Simulation summary

Task: estimate the r²SCAN result for the Ba 3d photoelectron line of high-temperature hexagonal barium aluminum oxide (reference: barium, in space group 229).
Answer: binding energy from the valence band top 778.58 eV, binding energy shift -1.92 eV, initial state part of the shift -4.23 eV and screening part of the shift 2.32 eV